r²SCAN shifted to the HSE06 gap run on CeCdAsO [P4/nmm] finished: n_∞ = 2.93, electronic dielectric constant = 8.56, index of refraction at 589 nm = 3.39, Δn(λ → ∞) = 0.037, Δn at 589 nm = 0.330, direct absorption onset at α = 1 μm⁻¹ = 1.93 eV
r²SCAN+rVV10 shifted to the HSE06 gap run on monoclinic C13H9BrF3N [P21/m, no. 11] finished: n_∞ = 1.83, electronic dielectric constant = 3.34, index of refraction at 589 nm = 1.90, Δn(λ → ∞) = 0.444, Δn at 589 nm = 0.533, Abbe number V_d = 16
r²SCAN shifted to the HSE06 gap run on BiCuOSe [P4/nmm] finished: n_∞ = 3.32, electronic dielectric constant = 11.0, index of refraction at 589 nm = 4.22, Δn(λ → ∞) = 0.151, Δn at 589 nm = 0.065, direct absorption onset at α = 1 μm⁻¹ = 1.27 eV
r²SCAN+rVV10 shifted to the HSE06 gap run on triclinic C24H26N2O2Si2 [P-1, no. 2] finished: n_∞ = 1.82, electronic dielectric constant = 3.30, index of refraction at 589 nm = 1.93, Δn(λ → ∞) = 0.518, Δn at 589 nm = 0.737, direct absorption onset at α = 1 μm⁻¹ = 3.36 eV
r²SCAN shifted to the HSE06 gap run on K3B6O10Cl [R3m] finished: n_∞ = 1.56, electronic dielectric constant = 2.44, index of refraction at 589 nm = 1.57, Δn(λ → ∞) = 0.039, Δn at 589 nm = 0.041, Abbe number V_d = 72 [experiment: size of the birefringence = 0.0464 (single crystal, at 1064 nm, minimum deviation)]
r²SCAN+rVV10 shifted to the HSE06 gap run on monoclinic CeSeBr [P21/c, no. 14] finished: n_∞ = 2.11, electronic dielectric constant = 4.46, index of refraction at 589 nm = 2.18, Δn(λ → ∞) = 0.096, Δn at 589 nm = 0.115, Abbe number V_d = 21
r²SCAN shifted to the HSE06 gap run on monoclinic Ba2Cu2NpS5 [C2/m, no. 12] finished: n_∞ = 2.56, electronic dielectric constant = 6.56, index of refraction at 589 nm = 2.98, Δn(λ → ∞) = 0.246, Δn at 589 nm = 0.527, direct absorption onset at α = 1 μm⁻¹ = 1.94 eV
r²SCAN shifted to the HSE06 gap run on B2SeS2 [I41md] finished: n_∞ = 2.49, electronic dielectric constant = 6.19, index of refraction at 589 nm = 2.59, Δn(λ → ∞) = 0.056, Δn at 589 nm = 0.072, Abbe number V_d = 20
r²SCAN+rVV10 shifted to the HSE06 gap run on Ba3Ta2S8 [R-3m] finished: n_∞ = 2.37, electronic dielectric constant = 5.62, index of refraction at 589 nm = 2.53, Δn(λ → ∞) = 0.007, Δn at 589 nm = 0.025, Abbe number V_d = 11
r²SCAN shifted to the HSE06 gap run on tetragonal MgZn2F6 [P42/mnm, no. 136] finished: n_∞ = 1.46, electronic dielectric constant = 2.12, index of refraction at 589 nm = 1.46, Δn(λ → ∞) = 0.022, Δn at 589 nm = 0.022, Abbe number V_d = 100
r²SCAN+U shifted to the HSE06 gap run on tetragonal Sr2CrF6 [P42/mnm, no. 136] finished: n_∞ = 1.44, electronic dielectric constant = 2.08, index of refraction at 589 nm = 1.45, Δn(λ → ∞) = 0.012, Δn at 589 nm = 0.013, Abbe number V_d = 74
r²SCAN shifted to the HSE06 gap run on triclinic Ba2BiIrO6 [P-1, no. 2] finished: n_∞ = 3.07, electronic dielectric constant = 9.45, index of refraction at 589 nm = 2.37, Δn(λ → ∞) = 0.685, Δn at 589 nm = 0.731, direct absorption onset at α = 1 μm⁻¹ = 1.31 eV
r²SCAN+rVV10 shifted to the HSE06 gap run on monoclinic Cs8Au3Br4 [C2/m, no. 12] finished: n_∞ = 2.26, electronic dielectric constant = 5.13, index of refraction at 589 nm = 1.81
r²SCAN shifted to the HSE06 gap run on KHgF6 [P-1] finished: n_∞ = 1.99, electronic dielectric constant = 3.97, index of refraction at 589 nm = 2.50, Δn(λ → ∞) = 0.393, Δn at 589 nm = 1.209, direct absorption onset at α = 1 μm⁻¹ = 2.17 eV
r²SCAN+U shifted to the HSE06 gap run on Cs2UI6 [Fm-3m] finished: n_∞ = 1.92, electronic dielectric constant = 3.69, index of refraction at 589 nm = 2.00, direct absorption onset at α = 1 μm⁻¹ = 2.62 eV, calculated blueshift of the absorption onset from the bandgap = 0.01 eV, direct absorption onset at α = 10 μm⁻¹ = 4.26 eV
r²SCAN shifted to the HSE06 gap run on LaInOSe2 [P4/nmm] finished: n_∞ = 2.70, electronic dielectric constant = 7.27, index of refraction at 589 nm = 3.01, Δn(λ → ∞) = 0.114, Δn at 589 nm = 0.138, direct absorption onset at α = 1 μm⁻¹ = 2.01 eV